Within PBEsol + spin-orbit coupling, the titanium tantalum nitride TiTaN [No. 156] is found to have an electron phonon coupling lambda of 0.20, a three lowest branches share of lambda of 46 %, a superconducting temperature of 0.00 K, a superconducting temperature anisotropic of 0.00 K, a Sommerfeld coefficient with phonon enhancement of 2.2 mJ/(K² mol of formula units) and a states of both spins at Fermi level of 0.26 per eV per atom.
Within HSE06 + spin-orbit coupling, holes in CaZnSi [P63/mmc] is found to have a Seebeck coefficient at 600 K (doping 1e+18 per cm³) of -21 μV/K and a Seebeck coefficient at 600 K (doping 1e+19 per cm³) of -18 μV/K.
Holes in Ba3SrCa2Te6 [C2/m] was studied in r2SCAN + spin-orbit coupling, where its Seebeck coefficient at 300 K (doping 1e+18 per cm³) equals 448 μV/K, its Seebeck coefficient at 300 K (doping 1e+19 per cm³) equals 261 μV/K, its Seebeck coefficient at 300 K (doping 1e+20 per cm³) equals 108 μV/K and its Seebeck coefficient at 300 K (doping 1e+21 per cm³) equals 27 μV/K.
Within r2SCAN with HSE06 band edges, the point defect Si_i in coesite (O2Si) is found to have a zero phonon line (hole capture at charge 0) of 4.19 eV, a relaxation energy (hole capture at charge 0) of 1.72 eV, a mean phonon energy (hole capture at charge 0) of 75 meV, a lower bound on the Huang Rhys factor (hole capture at charge 0) of 23.1, a classical barrier to nonradiative capture (hole capture at charge 0) of 0.89 eV and an emission width at 300 K (hole capture at charge 0) of 0.89 eV.
C substituting for N in Y2NO [R-3m] (1 in 7) was studied in MS-PBEl, where its density of states within about 0.4 eV of the Fermi level equals 0.238 states/eV per atom.
Within r2SCAN + spin-orbit coupling, C8H16Au2N8Zn [No. 12] is found to have a undoped conductivity over relaxation time (best conducting, 900 K) of 0.00032 ×10¹⁸ per Ω m s, a undoped conductivity over relaxation time (second, 900 K) of 4.1e-06 ×10¹⁸ per Ω m s and a undoped conductivity over relaxation time (third, 900 K) of 2.4e-06 ×10¹⁸ per Ω m s.
Within r2SCAN+rVV10 shifted to the HSE06 gap, C19H12O2S [No. 2] is found to have a calculated onset above band gap of 0.01 eV, an onset of direct absorption at 10 per μm of 2.07 eV and an efficiency of an ideal solar cell 0.5 μm thick by direct absorption of 22.9 %.
Within r²SCAN, the La-Mg-Ir compound La3MgIr [No. 2] is found to have a shear modulus of 10.1 GPa, a Young's modulus of 26.9 GPa, a Poisson ratio of 0.33, a density of 6.72 g/cm³, a hydrostatic bulk modulus of 18.3 GPa and a universal anisotropy index of 6.1.
Within r²SCAN, the magnesium cobalt phosphide MgCoP [No. 129] is found to have a states at the Fermi level of 0.42 per eV per atom.
Ni7Si8 [P2/m] was studied in r²SCAN, where its resistivity times mean free path along worst axis equals 43.7 ×10⁻¹⁶ Ω m².
P_Ge-Si_Ge in Ge was studied in r²SCAN, where its lowest energy found relative to the nearest pair (charge +1, 4.01 Å apart) equals 0.02 eV, its lowest energy found relative to the nearest pair (charge +1, 4.71 Å apart) equals 0.00 eV and its lowest energy found relative to the nearest pair (charge +1, 5.68 Å apart) equals 0.01 eV.
Within r²SCAN, SrN2 [Pa-3] is found to have an energy of formation of -0.50 eV/atom.